The Mg_{Pt} defect in MgAgAs-type TiPtGe (sublattice concentration 1/8) was studied in HSE, where its calculated gap between filled and empty levels equals 0.000 eV, its net spin moment of the cell equals 2 μB and its largest spin moment on one atom equals 0.521 μB.

The Br_{Te} defect in skippenite (Bi2Se2Te) (sublattice concentration 1/7) was studied in HSE06+D3(BJ), where its calculated gap between filled and empty levels equals 0.000 eV.